{"compound": "hexagonal SrAu5 (11-21)", "space_group": "P6/mmm", "method": "BEEF-vdW, on RPBE's structures", "E_ads(H) from BEEF-vdW [eV]": 0.10, "BEEF-vdW adsorption energy of OOH [eV]": 2.32, "BEEF-vdW adsorption energy difference E_ads(H) − E_ads(OOH) [eV]": -2.22}